Computed values

A Ti dopant on a Si site next to a missing C atom in 4H-carborundum was studied in r2SCAN meta-GGA, where its lowest energy found relative to the nearest pair (charge 0, 3.61 Å apart) equals 2.12 eV.

Within r2SCAN meta-GGA, an Al dopant on a Si site next to an Al dopant on a Si site in beta-trisilicon tetranitride [P6_3/m] is found to have a lowest energy found relative to the nearest pair (charge -2, 3.89 Å apart) of -0.34 eV.

Within r2SCAN meta-GGA, a Cl dopant on an O site next to an Y dopant on an Al site in alpha-aluminium oxide [R-3c] is found to have a lowest energy found relative to the nearest pair (charge +1, 3.22 Å apart) of 0.23 eV, a lowest energy found relative to the nearest pair (charge +1, 3.43 Å apart) of 0.18 eV, a lowest energy found relative to the nearest pair (charge +1, 3.56 Å apart) of 0.46 eV, a lowest energy found relative to the nearest pair (charge +1, 3.86 Å apart) of 0.33 eV, a lowest energy found relative to the nearest pair (charge +1, 4.16 Å apart) of 0.50 eV and a lowest energy found relative to the nearest pair (charge +1, 4.33 Å apart) of 0.59 eV.